Computed values

According to harmonic phonons in HSE06 (as a correction to r2SCAN's), antifluorite Li₂Te has a HSE06 mean phonon frequency ⟨ω⟩ of 214 cm^-1, a vibrational zero-point energy (ZPE) with the HSE06 hybrid functional of 39.9 meV per atom, a minimum HSE06 phonon frequency at q-points that double the primitive cell (imaginary shown as negative) of 56 cm^-1 and an upper limit of the phonon spectrum calculated with HSE06 of 401 cm^-1.